| crystal | space group | experiment | functional | highest longitudinal-optic (LO) polar mode frequency [1/cm] |
|---|---|---|---|---|
| Zn<sub>3</sub>CoAl<sub>8</sub>O<sub>16</sub> | P-4m2, #115 | - | r2SCAN+U and HSE06 | 835 |
| silica (SiO<sub>2</sub>) | Cc, #9 | - | r2SCAN | 1277 |
| strontium iodide (SrI<sub>2</sub>) | Pnma, #62 | - | r2SCAN and r2SCAN+rVV10 | 153 |
| Ga2TeSe4 | I4/m | - | r2SCAN and r2SCAN+rVV10 | 269 |
| ZnGa<sub>2</sub>GeN<sub>4</sub> | I-42m, #121 | - | r2SCAN | 785 |
| SrAgSF | P4/nmm, #129 | - | r2SCAN | 380 |
| T′-neodymium cuprate | - | - | r2SCAN and HSE06 | 623 |
| KGd(CO<sub>3</sub>)F<sub>2</sub> | Fddd, #70 | - | r2SCAN and HSE06 | 1536 |
| Fe<sub>5</sub>O<sub>7</sub> | Cm, #8 | - | PBEsol+U | 654 |
| Sr<sub>2</sub>Ca<sub>2</sub>P<sub>2</sub>O | I4/mmm, #139 | - | r2SCAN | 456 |
| YMoN3 | C2/c | - | r2SCAN | 1012 |
| barium oxide (BaO) | P6<sub>3</sub>/mmc, #194 | BaO (Fm-3m): zone-centre LO phonon = 440 cm⁻¹ | r2SCAN and r2SCAN+rVV10 | 431 |
| Ba<sub>3</sub>CrO<sub>6</sub> | Cmc2<sub>1</sub>, #36 | - | r2SCAN | 931 |
| half-Heusler TiCoAs | F-43m | - | r2SCAN | 361 |
| Ce2O2Te | I4/mmm | - | r2SCAN+U and HSE06 | 530 |
| PtSnS<sub>4</sub> | P2/m, #10 | - | r2SCAN and r2SCAN+rVV10 | 346 |